Calculated properties

crystal & space group & functional & permittivity at 633 nm (ε1) & permittivity at 633 nm (ε2) \\
\hline
Ca₂YMg₃ intermetallic & P4/mmm & DFT (r2SCAN) & -5.4 & 10 \\
TaNb2Sn & P4/mmm & DFT (r2SCAN) & 4.0 & 25 \\
titanium platinum carbide (Ti₄PtC₂) & Cmcm & DFT (r2SCAN) & 2.2 & 15 \\
Hf₂TaCo intermetallic & P4/mmm & DFT (r2SCAN) & -6.1 & 24 \\
Ba3Au2Al4 & C2/m & DFT (r2SCAN) & -2.7 & 13 \\
CaNiCu2 & R-3m & DFT (r2SCAN) & -5.7 & 17 \\
Sc3Rh2Ga4 & C2/m & DFT (r2SCAN) & -0.68 & 20 \\
Sr₃Au₂Sn intermetallic & P4/mmm & DFT (r2SCAN) & -6.7 & 9.1 \\
Fe6CoIr & P4/mmm & DFT (r2SCAN) & -3.7 & 23 \\
Ca₅LaZn₆ intermetallic & Cmmm & DFT (r2SCAN) & -6.2 & 13 \\
palladium silver germanide (Pd₅AgGe₂) & Immm & DFT (r2SCAN) & -5.7 & 18 \\
barium iron gallium oxide (Ba₃Fe₂GaO₉) & P3̄m1 & r2SCAN+U & 1.4 & 3.5 \\